a (10-11)-oriented Cr6C2N surface (P-31m, trigonal) (terminated by Cr over Cr and C) was studied in DFT (r2SCAN), where its sphere-integrated magnetic moment of the topmost chromium atoms equals 2.83 μB. Within DFT (r2SCAN), a (111)-oriented AuCu3-type Pd3Np surface (terminated by Pd3Np over Pd3Np) is found to have a sphere-integrated magnetic moment of the topmost neptunium atoms of 3.68 μB. Within DFT (r2SCAN), a (100)-oriented full-Heusler SnTiCo2 surface (terminated by a half-occupied layer of Co over TiSn) is found to have a sphere-integrated magnetic moment of the topmost cobalt atoms of 1.37 μB. The (001) surface plane of Z phase (NbCrN) (terminated by N over Nb) was studied in DFT (r2SCAN), where its sphere-integrated magnetic moment of the topmost chromium atoms equals 1.24 μB.